{"compound": "Zn2Sc7B10", "space_group": "Cmmm", "method": "r²SCAN", "calculated band gap [eV]": 0.00}
{"compound": "davanite (TiK2Si6O15)", "method": "r²SCAN", "compression modulus [GPa]": 72}
{"compound": "Fr2NaRhF6", "space_group": "Fm-3m", "method": "r²SCAN", "n-type DOS effective mass [m₀]": 4.9, "electron effective density of states (Nc) at 300 K [per cm³]": 2.7e+20, "energy of the next conduction band above the lowest one [eV]": 0.23, "valence-band separation Ev1 − Ev2 [eV]": 0.00}
{"compound": "PdRbIO6", "space_group": "P312", "method": "r²SCAN shifted to the HSE06 gap", "zero-frequency electronic refractive index": 2.03, "optical dielectric constant": 4.13, "refractive index at a wavelength of 589 nm": 2.13, "long-wavelength Δn": 0.259, "optical birefringence at 589 nm": 0.326, "Abbe's number": 12}
{"compound": "Pt2Ni4Al9", "space_group": "R3", "method": "PBEsol+DMFT", "largest local d moment surviving at long times in the paramagnet [μB]": 0.020, "maximum equal-time d-shell moment [μB]": 0.946, "QP mass enhancement": 1.072}
{"compound": "ZrSnO4", "space_group": "I-4m2", "method": "PBEsol on HSE06 bands + SOC", "mean mobility of electrons over crystal directions at 300 K [cm²/(V s)]": 151.5, "basal-plane component of the electron mobility tensor at 300 K [cm²/(V s)]": 157.0, "electron mobility (∥ c, 300 K) [cm²/(V s)]": 140.3}
{"compound": "Co2Y5O12", "space_group": "P1", "system": "(010) surface plane, terminated by 2 Y, with 4 O beneath", "method": "r²SCAN+U", "surface energy γ [J m-2]": 1.64}
{"compound": "Y4La7Ca", "space_group": "P-1", "method": "r²SCAN", "worst-axis ρ0λ [×10⁻¹⁶ Ω m²]": 45.3}